DFT results

According to r²SCAN+rVV10 shifted to the HSE06 gap, PbLiSb [P4/nmm] has a calculated onset above band gap of 0.68 eV, an onset of direct absorption at 10 per μm of 1.25 eV, a direct absorption at 589 nm of 120 per μm and an efficiency of an ideal solar cell 0.5 μm thick by direct absorption of 8.5 %. At the rev-vdW-DF2 level, Al₂CuRu₂ [I4mm] shows a density of states within about 0.4 eV of the Fermi level of 0.883 states/eV per atom. According to r²SCAN+rVV10, CdCaI₄ [C2/m] has a nearest neighbours (Cd–I) of 3.01 Å and a nearest neighbours (Ca–I) of 3.10 Å. According to r2SCAN meta-GGA, BaTi3Ga5 [P63/mmc] has a formation energy of -0.2 eV/atom. At the r²SCAN+rVV10 shifted to the HSE06 gap level, AuLaBaS₃ [Pnma] shows a calculated onset above band gap of 0.22 eV, an onset of direct absorption at 10 per μm of 3.25 eV, a direct absorption at 589 nm of 0.00 per μm and an efficiency of an ideal solar cell 0.5 μm thick by direct absorption of 8.0 %. At the DFT (PBEsol) level, AlGa₃P₂SbAs [P1] shows a volume of 23 Å³/atom. According to r2SCAN meta-GGA, Ca2NdFeO6 [Pc] (remark: 4f moments left out) has a largest atomic moment of 2.41 μB, a magnetisation of 0.00 T and a lead of parallel spins over the best other order of -4 meV per magnetic atom. At the r2SCAN meta-GGA level, GaSb3(PO4)6 [R3] shows a vibrational free energy (50 K) of 96 meV/atom, a vibrational free energy (100 K) of 95 meV/atom, a vibrational free energy (200 K) of 88 meV/atom, a vibrational free energy (298 K) of 75 meV/atom, a vibrational free energy (600 K) of 5 meV/atom and a vibrational free energy (1000 K) of -138 meV/atom. According to r²SCAN+rVV10, In₂FeTeSe₃ [P1] has an electron density of states mass of 2.3 m_e, an effective density of conduction states at 300 K of 8.7e+19 per cm³, a distance to the next conduction band of its spin of 0.38 eV, a hole mass of 4.1 m_e, a hole density of states mass of 5.6 m_e and an effective density of valence states at 300 K of 3.3e+20 per cm³. At the r2SCAN meta-GGA level, the (100) facet of Ag₂SrGeSe₄ [I222] shows a surface energy of 0.3 J/m2. According to r2SCAN meta-GGA, K₃MoO₇P [C2/m] has a rms displacement at 298 K (K, a) of 0.124 Å, a rms displacement at 298 K (K, b) of 0.141 Å, a rms displacement at 298 K (K, c) of 0.132 Å, a rms displacement at 298 K (Mo, a) of 0.100 Å, a rms displacement at 298 K (Mo, b) of 0.099 Å and a rms displacement at 298 K (Mo, c) of 0.086 Å. According to r²SCAN+U, rhombohedral TiF₃ has a magnetic moment of 0.2 μB/atom. According to HSE06 hybrid DFT, Be₂Sr₂BaO₃Te₂ [R32] has a calculated least direct gap of 3.40 eV, a calculated band gap with spin-orbit coupling of 2.76 eV, a density of 4.45 g/cm³ and an energy above competing phases of 4 meV/atom. According to MPB, on r²SCAN with the gap of HSE06, In₂ZnCu₂S₅ [Cm] has a least pitch of two waveguides at 1310 nm of 1215 nm. At the r²SCAN+rVV10 level, AuSn2Te [R-3m] shows a plasma frequency of 7.56 eV, a rms Fermi velocity of 11.9 ×10⁵ m/s, a resistivity times mean free path of 10.6 ×10⁻¹⁶ Ω m², a lowest plasma frequency of 7.32 eV, a highest plasma frequency of 8.02 eV and a resistivity times mean free path along best axis of 9.52 ×10⁻¹⁶ Ω m². According to PET-OMat-S+D3(BJ) (machine-learned potential), Ca₄N₂HBr [R-3m] has a formation energy of -1.3 eV/atom.